Ni4AuGa3 [P4/mmm]
functional: r²SCAN
intensity reflection coefficient at 450 nm: 44 %
intensity reflection coefficient at 550 nm: 49 %
intensity reflection coefficient at 633 nm: 55 %
intensity reflection coefficient at 650 nm: 56 %

CaYGa [Pnma]
functional: r²SCAN
intensity reflection coefficient at 450 nm: 50 %
intensity reflection coefficient at 550 nm: 55 %
intensity reflection coefficient at 633 nm: 54 %
intensity reflection coefficient at 650 nm: 55 %

Mg2Rh3Sn [P-3m1]
functional: r²SCAN
intensity reflection coefficient at 450 nm: 52 %
intensity reflection coefficient at 550 nm: 53 %
intensity reflection coefficient at 633 nm: 55 %
intensity reflection coefficient at 650 nm: 55 %

MoNi9Si2 [P4/mmm]
functional: r²SCAN
intensity reflection coefficient at 450 nm: 60 %
intensity reflection coefficient at 550 nm: 65 %
intensity reflection coefficient at 633 nm: 67 %
intensity reflection coefficient at 650 nm: 67 %